Computed values

Formula	Space group	Method	Result
platinum palladium silicide PtPdSi	#216	PBE	unit cell volume (Z = 4) 188.4 Å³
MoP (molybdenum phosphide)	#187	r²SCAN+D3(BJ)	unit cell volume 28.41 Å³; number of atoms in the cell 2